DFT results

| formula | space group | method | result |
|---|---|---|---|
| La<sub>6</sub>SbSe<sub>2</sub>S<sub>3</sub> | C2/m | r²SCAN+rVV10 | mean Bader charge (La) 1.56 e; mean Bader charge (Sb) -1.65 e; mean Bader charge (Se) -1.46 e; mean Bader charge (S) -1.60 e |
| Ca<sub>2</sub>Pt<sub>4</sub>CuGa<sub>3</sub> | P-4m2 | r²SCAN | mean Bader charge (Ca) 1.46 e; mean Bader charge (Pt) -1.14 e; mean Bader charge (Cu) 0.13 e; mean Bader charge (Ga) 0.50 e |
| Be<sub>2</sub>NpI<sub>8</sub> | C2/m | r²SCAN+rVV10 | mean Bader charge (Be) 1.61 e; mean Bader charge (Np) 1.89 e; mean Bader charge (I) -0.64 e |
| InBO<sub>3</sub> (indium(III) borate) | Pnma | r²SCAN | mean Bader charge (In) 2.07 e; mean Bader charge (B) 2.42 e; mean Bader charge (O) -1.50 e |
| CeCuOS | P4/nmm | r²SCAN | mean Bader charge (Ce) 2.02 e; mean Bader charge (Cu) 0.43 e; mean Bader charge (O) -1.31 e; mean Bader charge (S) -1.14 e |
| Li4Y3USe8 | R-3m | r²SCAN | mean Bader charge (Li) 0.91 e; mean Bader charge (Y) 1.96 e; mean Bader charge (U) 1.83 e; mean Bader charge (Se) -1.42 e |
| BaMgTe<sub>2</sub>O<sub>7</sub> | Ama2 | r²SCAN | mean Bader charge (Ba) 1.68 e; mean Bader charge (Mg) 1.76 e; mean Bader charge (Te) 2.87 e; mean Bader charge (O) -1.31 e |
| Mn<sub>22</sub>FeC<sub>6</sub> | Fm-3m | r²SCAN | mean Bader charge (Mn) 0.42 e; mean Bader charge (Fe) -0.13 e; mean Bader charge (C) -1.52 e |
| Ag<sub>9</sub>ZnIn<sub>2</sub> | P4/mmm | r²SCAN | mean Bader charge (Ag) -0.13 e; mean Bader charge (Zn) 0.32 e; mean Bader charge (In) 0.44 e |
| Sr2HoCu2GaO7 | Ima2 | r²SCAN+U | mean Bader charge (Sr) 1.61 e; mean Bader charge (Ho) 2.20 e; mean Bader charge (Cu) 1.10 e; mean Bader charge (Ga) 1.84 e; mean Bader charge (O) -1.35 e |
| ScZrSi<sub>2</sub> | Amm2 | r²SCAN | mean Bader charge (Sc) 1.47 e; mean Bader charge (Zr) 1.32 e; mean Bader charge (Si) -1.39 e |
| Ag7Ga2 | P-31m | r²SCAN | mean Bader charge (Ag) -0.05 e; mean Bader charge (Ga) 0.19 e |
| Ti<sub>4</sub>PN<sub>2</sub>S | P-6m2 | r²SCAN | mean Bader charge (Ti) 1.62 e; mean Bader charge (P) -1.37 e; mean Bader charge (N) -1.88 e; mean Bader charge (S) -1.33 e |
| Ti5NbIn4 | P4/mmm | r²SCAN | mean Bader charge (Ti) 0.88 e; mean Bader charge (Nb) -0.61 e; mean Bader charge (In) -0.95 e |
| Rb<sub>2</sub>CuMnBr<sub>6</sub> | I4/mmm | r²SCAN+U+rVV10 | mean Bader charge (Rb) 0.87 e; mean Bader charge (Cu) 0.82 e; mean Bader charge (Mn) 1.36 e; mean Bader charge (Br) -0.65 e |
| Sc<sub>2</sub>HfIr<sub>9</sub> | P4/mmm | r²SCAN | mean Bader charge (Sc) 1.64 e; mean Bader charge (Hf) 1.90 e; mean Bader charge (Ir) -0.58 e |
| Li<sub>8</sub>Hg<sub>3</sub> | R-3m | r²SCAN | mean Bader charge (Li) 0.85 e; mean Bader charge (Hg) -2.26 e |
| CuMoTeO<sub>6</sub> | P-42<sub>1</sub>m | r²SCAN+U+rVV10 | mean Bader charge (Cu) 1.32 e; mean Bader charge (Mo) 2.76 e; mean Bader charge (Te) 2.49 e; mean Bader charge (O) -1.09 e |
| La<sub>4</sub>MnSn<sub>8</sub> | Pmm2 | r²SCAN | mean Bader charge (La) 1.41 e; mean Bader charge (Mn) 0.19 e; mean Bader charge (Sn) -0.73 e |
| CaLa6Mg5 | Cmmm | r²SCAN | mean Bader charge (Ca) 0.93 e; mean Bader charge (La) 0.54 e; mean Bader charge (Mg) -0.83 e |
| Zn<sub>2</sub>(SO<sub>3</sub>)(SO<sub>4</sub>) | P-1 | r²SCAN | mean Bader charge (Zn) 1.44 e; mean Bader charge (S) 3.33 e; mean Bader charge (O) -1.36 e |
| Y<sub>3</sub>BiO<sub>6</sub> | R-3 | r²SCAN | mean Bader charge (Y) 2.22 e; mean Bader charge (Bi) 1.87 e; mean Bader charge (O) -1.42 e |
| Sr<sub>2</sub>SiTe<sub>2</sub>S<sub>2</sub> | P2<sub>1</sub>/m | r²SCAN+rVV10 | mean Bader charge (Sr) 1.54 e; mean Bader charge (Si) 1.87 e; mean Bader charge (Te) -1.01 e; mean Bader charge (S) -1.46 e |
| LaMgZn | P-6m2 | r²SCAN | mean Bader charge (La) 0.94 e; mean Bader charge (Mg) 0.83 e; mean Bader charge (Zn) -1.77 e |
| Zr<sub>5</sub>Fe<sub>2</sub>Pt | I4/mcm | r²SCAN | mean Bader charge (Zr) 1.16 e; mean Bader charge (Fe) -1.60 e; mean Bader charge (Pt) -2.60 e |
| Cm<sub>2</sub>SiI<sub>2</sub> | P-3m1 | r²SCAN+rVV10 | mean Bader charge (Cm) 1.52 e; mean Bader charge (Si) -1.76 e; mean Bader charge (I) -0.64 e |
| Ru2GaAs | P4/mmm | r²SCAN | mean Bader charge (Ru) -0.31 e; mean Bader charge (Ga) 0.55 e; mean Bader charge (As) 0.07 e |
| Cu5NiS4 | Pmmn | r²SCAN | mean Bader charge (Cu) 0.56 e; mean Bader charge (Ni) 0.66 e; mean Bader charge (S) -0.86 e |
| Sr<sub>2</sub>Mg(BO<sub>3</sub>)<sub>2</sub> | C2/m | r²SCAN | mean Bader charge (Sr) 1.63 e; mean Bader charge (Mg) 1.77 e; mean Bader charge (B) 2.39 e; mean Bader charge (O) -1.64 e |
| V<sub>5</sub>Si<sub>4</sub> | P4<sub>1</sub>2<sub>1</sub>2 | r²SCAN | mean Bader charge (V) 0.88 e; mean Bader charge (Si) -1.10 e |
| Cu10ZnFe4Sn5S20 | I-42m | r²SCAN | mean Bader charge (Cu) 0.55 e; mean Bader charge (Zn) 0.95 e; mean Bader charge (Fe) 1.05 e; mean Bader charge (Sn) 1.49 e; mean Bader charge (S) -0.90 e |
| CePt4P2 | Pnma | r²SCAN | mean Bader charge (Ce) 1.71 e; mean Bader charge (Pt) -0.43 e; mean Bader charge (P) 0.00 e |